First-principles data

[r²SCAN] Ti₈CoSb₂ in No. 12: mean atomic volume = 17 A^3/atom
[HSE06, of the electrons alone, at long wavelengths] ScMo₂O₆ in No. 14: Δn = 0.362, refractive index (RI) = 2.773